Calculated properties

Compound, Symmetry, Theory, Result
CoFeCrO4, Imma, r²SCAN+U shifted to the HSE06 gap, refractive index at 589 nm for light polarized along a 2.34; refractive index n along [010] at λ = 589 nm 2.44; refractive index along the c axis at 589 nm 2.38
Mg2MnIr5B2, P4/mbm, r2SCAN meta-GGA, modulus of rigidity 115 GPa; Young's modulus of elasticity 294 GPa; Poisson ratio 0.28; density 14 g cm⁻³; bulk modulus under hydrostatic loading 221 GPa; universal anisotropy index A^U 0.24
Pr2WN4, Fddd, r2SCAN meta-GGA, DOS effective mass m_d* of the conduction band 0.37 mₑ; effective DOS N_c (T = 300 K) 5.7e+18 cm^-3; energy separation between the two lowest conduction bands 1.37 eV; hole effective mass m_h* 1.4 mₑ; hole density-of-states effective mass 2.2 mₑ; hole effective density of states (Nv) at room temperature 8e+19 cm^-3
BaMgPt2Ga2, P-3m1, r2SCAN meta-GGA, Pt–Ga nearest-neighbor distance 2.55 angstrom; Mg–Pt nearest-neighbor distance 2.87 angstrom; Ba–Ga nearest-neighbor distance 3.54 angstrom